Calculated properties

At the r2SCAN with hybrid band edges level, amorphous Zr0.6Si0.4O1.45N0.36 on 4H-SiC (remark: a learned potential made the glass; this method failed a lab check: barrier for electrons) shows an electron injection barrier of 0.931 eV.
According to EAM (force field), Ti5Al3 [I4/mcm, tetragonal] has a stiffness matrix element C11 of 132.4 GPa, a stiffness matrix element C12 of 70.64 GPa, a stiffness matrix element C13 of 53.10 GPa, a stiffness matrix element C33 of 146.3 GPa and a stiffness matrix element C44 of -5.51 GPa.
According to DFT-r2SCAN, Ta6Fe5Co [Immm, orthorhombic] has a saturation magnetization of 0.45 T and a spin polarization P at the Fermi energy of 66 %.
At the DFT (LDA) level, InBi [P4/nmm] (-1% uniaxial strain along [110]) shows a calculated band gap of 0.00 eV.
At the PET-OMAD-S (machine-learned potential) level, a neutral missing Si atom (site 4 of 7) in Ge9Si7 [Pmm2, orthorhombic] (Ge-rich case, periodic cell with 32 atoms) shows a formation energy E_f of 2.53 eV.
At the DFT-r2SCAN level, LaPt4ZnAl2 [R-3m, rhombohedral] shows a calculated energy gap including spin-orbit interaction of 0.00 eV.
At the r2SCAN+rVV10 level, ZnNb4Te8 [F-43m, cubic] shows a mean atomic volume of 26.9 A^3/atom.
According to a fit to the RPA's screening (on r2SCAN's bands), CdZn4Se5 [I-4, tetragonal] has a screening parameter μ of 1.22 Å⁻¹.
According to DFT-PBEsol, NiAg2In [I4/mmm, tetragonal] has a calculated band gap of 0.00 eV.
At the DFT-r2SCAN level, neutral Kr at an interstitial site in SrMnTeO6 [P312, trigonal] (cell size N_atoms = 27) shows a cell spin magnetic moment of 9 μB and a maximum local spin moment of 2.681 μB.
According to HSEsol, SrNi2In2 [I4/mmm, tetragonal] has a min. optical phonon freq. at Γ (imag. as negative) of 95.66 cm^-1.
According to r2SCAN+rVV10, Nb2PdSe2S4 [C2/m, monoclinic] has a formation energy of -0.91 eV/atom.
At the DFT-HSE06 level, BaSrGaGe [Amm2] shows a min. optical phonon freq. at Γ (imag. as negative) of 78.62 cm^-1.
According to DFT-r2SCAN, MgMnHfS4 [Imma, orthorhombic] has a modulus of rigidity of 25.5 GPa, a Young's modulus of 68.4 GPa, a Poisson ratio of 0.34, a mass density of 4.29 g/cm³, a B of 71.2 GPa and a universal anisotropy index A^U of 1.2.
According to r2SCAN+rVV10, Mg3Sb2 (0001)/CeO2 (111) has an ideal work of separation (W_sep) of 1.17 J/m2, a shortest nearest-neighbor distance across the interface of 1.97 Å and an interface dipole of -1.05 eV.
At the r2SCAN with HSE06 band edges level, a missing In atom in Sc3InS6 [R3, rhombohedral] (growth conditions giving the lowest defect formation energy) (remark: further charges may be stable) shows an energy of defect formation with the Fermi level at the gap centre of 1.80 eV.